r²SCAN predicts that the 193Ir Mössbauer spectrum of HfIrPdZn (I-4m2) has a δ(Ir) relative to metallic Ir of 0.50 mm/s. r²SCAN gives the 193Ir Mössbauer spectrum of MnIr$_{4}$CuGa$_{2}$ (P4/mmm) a δ(Ir) relative to metallic Ir of -0.89 mm/s. r2SCAN+rVV10 gives 193Ir Mössbauer spectroscopy of Bi2IrY6 (P-62m) a δ(Ir) relative to metallic Ir of 2.08 mm/s. r²SCAN gives the 193Ir Mössbauer spectrum of VNiRhIr (Pmmm) a δ(Ir) relative to metallic Ir of 1.14 mm/s. r2SCAN+rVV10 gives the 193Ir Mössbauer spectrum of BaIrB (P4/nmm) a δ(Ir) relative to metallic Ir of 0.35 mm/s. r²SCAN predicts that the 193Ir Mössbauer spectrum of Ni$_{4}$Rh$_{3}$Ir$_{2}$ (C2/m) has a δ(Ir) relative to metallic Ir of 0.79 mm/s. r²SCAN predicts that the 193Ir Mössbauer spectrum of Zr$_{2}$Ni$_{5}$Ir (Pbam) has a δ(Ir) relative to metallic Ir of 1.14 mm/s. r²SCAN gives the 193Ir Mössbauer spectrum of TaFeIr$_{2}$ (P4/mmm) a δ(Ir) relative to metallic Ir of 0.84 mm/s. r²SCAN gives the 193Ir Mössbauer spectrum of Mg3RhIr2Sn3 (P-62m) a δ(Ir) relative to metallic Ir of -0.23 mm/s. r²SCAN gives the 193Ir Mössbauer spectrum of Zr$_{3}$Ir$_{2}$Pd (Cmmm) a δ(Ir) relative to metallic Ir of 1.61 mm/s. r²SCAN gives the 193Ir Mössbauer spectrum of Rb$_{3}$IrO$_{4}$ (I4/mmm) a δ(Ir) relative to metallic Ir of 2.80 mm/s. r²SCAN gives the 193Ir Mössbauer spectrum of CrRh$_{5}$Ir$_{2}$ (I4/mmm) a δ(Ir) relative to metallic Ir of 0.56 mm/s. r²SCAN gives the 193Ir Mössbauer spectrum of Y$_{3}$IrAu$_{2}$In$_{3}$ (P$\bar{6}$2m) a δ(Ir) relative to metallic Ir of 0.34 mm/s. r²SCAN predicts that the 193Ir Mössbauer spectrum of ZrMnIr2 (P4/mmm) has a δ(Ir) relative to metallic Ir of 0.77 mm/s. r²SCAN predicts that the 193Ir Mössbauer spectrum of Y$_{2}$RhIrGa$_{2}$ (Pmc2$_{1}$) has a δ(Ir) relative to metallic Ir of 0.62 mm/s. r²SCAN gives the 193Ir Mössbauer spectrum of Ca4IrGa12 (Im-3m) a δ(Ir) relative to metallic Ir of -0.13 mm/s and a ΔE$_{Q}$(Ir) of 0.00 mm/s. r²SCAN predicts that the 193Ir Mössbauer spectrum of La$_{3}$Ir$_{2}$Ga$_{4}$ (C2/m) has a δ(Ir) relative to metallic Ir of 1.25 mm/s. r²SCAN predicts that the 193Ir Mössbauer spectrum of Zr$_{3}$Ti$_{2}$Ir$_{3}$ (P6$_{3}$/mcm) has a δ(Ir) relative to metallic Ir of 2.14 mm/s.